Computed values

Formula & Symmetry & Case & Method & d_max from Hg to its first coordination shell [Å] & Strain perpendicular to the (010) plane [%] \\
\hline
triclinic HgGaAlS₃Se & P1 & -3% biaxial strain in the (010) plane & r²SCAN & 2.634 & 2.698 \\